Task: estimate the r2SCAN+U result for BaV4O9 (space group P2/c).
Answer: volumetric mass density 4.79 g/cm3 and energy above the lowest-energy combination of other phases 7 meV atom⁻¹